Calculated properties

zinc-blende CdSe in F-43m by DFT-HSE06 -> magnetic moment per formula unit 0.00 μB
Ag2ThI6 in C2/m, #12 by r2SCAN+rVV10 -> total spin moment per formula unit 0.00 μB
Mn5ZnGa4 in P4/mmm, #123 by DFT-PBEsol -> total magnetization per formula unit 12.28 μ_B
MoIn26P27 in F-43m, #216 by r2SCAN+rVV10 -> magnetic moment 0.00 μB/formula unit
Sm3RuGa3 in C2/m, #12 by r2SCAN+rVV10 (remark: 4f moments left out; the magnetic order is undecided) -> total magnetic moment 0.6 μB/formula unit
MgFeCrO4 in P4_122, #91 by r2SCAN+U -> total magnetic moment per formula unit 2.00 μB
SrZnPF in P4/nmm, #129 by DFT-r2SCAN -> total magnetic moment per formula unit 0.00 μB
ZnIn4Se5 in P-3m1 by DFT-r2SCAN -> magnetic moment per formula unit 0.00 μB
antiperovskite Sr3PbO in Pm-3m, #221 by DFT-PBE -> total magnetic moment per formula unit 0.00 μB
NaAu31S16 in R-3m by B3LYP -> net magnetic moment 0.00 μB/formula unit
AlB2 in I41/amd by DFT-r2SCAN -> magnetic moment 0.00 μB per formula unit
Co2AgAl in P-6m2, #187 by SCAN (remark: another spin order may be lower) -> magnetic moment per formula unit 3.02 μB
K2AgFeI6 in C2, #5 by r2SCAN+rVV10 -> magnetic moment 0.00 μB/formula unit
ScRh2Sn in Fm-3m by DFT-r2SCAN -> magnetic moment 0.7 μB per formula unit
cubic Mo4GaSe8 by DFT-PBE (remark: another spin order may be lower) -> total spin moment per formula unit 0.92 μB
Co3Si in P63/mmc by DFT (LDA) -> total magnetization per formula unit 0.00 μ_B